Computed values

Ba2PuTaO6 (C2/m)
functional: r2SCAN meta-GGA
cell volume (Z = 2): 314.4 Å³

hexagonal Hf₃NiIr₂Al₃ (P6̄2m)
functional: r2SCAN meta-GGA
volume of the unit cell: 147.9 Å³
number of atoms in the cell: 9
volume per atom: 16.43 Å³

rhombohedral potassium hydrogen difluoride (R3̄m)
functional: vdW-DF2
volume of the conventional unit cell (hexagonal axes, Z = 3): 209.4 Å³
volume per atom: 17.45 Å³

monoclinic Cs₃BAs₂ (C2/c)
functional: r2SCAN meta-GGA
unit-cell volume: 956.9 Å³
number of formula units Z: 4

tetragonal MnTaMoIr (P4/nmm)
functional: DFT (PBEsol)
volume of the unit cell: 118.3 Å³
number of formula units Z: 2

BaSrTiNbO6 (F-43m)
functional: SevenNet-0 (machine-learned potential)
cell volume V: 534.8 Å³
number of atoms in the cell: 40

monoclinic EuAt₂·2H₂O (C2/c)
functional: r2SCAN meta-GGA
unit-cell volume (36 atoms): 657.4 Å³
volume per atom: 18.26 Å³

Rb2ZnSeSO6 (R-3m)
functional: SevenNet-0 (machine-learned potential)
volume of the conventional unit cell (hexagonal axes): 1049 Å³
number of atoms in the cell: 66
volume per atom: 15.90 Å³

trigonal CdZn₃Te₄ (P3m1)
functional: PBE+D4
volume of the unit cell: 238.3 Å³
number of formula units Z: 1

monoclinic Nb₃TaVN₅ (Cm)
functional: DFT (PBEsol)
unit cell volume (20 atoms): 204.7 Å³
volume per atom: 10.24 Å³

Cr2MnAs3 (P-3m1)
functional: DFT (PBEsol)
cell volume V (12 atoms): 182.7 Å³

tetragonal CaZn₂Ge₂ (I4/mmm)
functional: DFT (PBE)
unit cell volume (10 atoms): 199.1 Å³

orthorhombic GeSiO₄ (C222₁)
functional: PET-OMAD-S (machine-learned potential)
unit cell volume: 349.7 Å³
number of atoms in the cell: 24

trigonal SnSiSSe₃ (P3m1)
functional: BEEF-vdW
volume of the conventional unit cell: 153.8 Å³
number of atoms in the cell: 6
volume per atom: 25.63 Å³

trigonal ScBiAl₂O₆ (P3̄m1)
functional: PET-OMat-S (machine-learned potential)
unit-cell volume: 118.2 Å³
number of atoms in the cell: 10

monoclinic LiTe₂S (Cm)
functional: r2SCAN meta-GGA
unit cell volume: 213.2 Å³
number of atoms in the cell: 8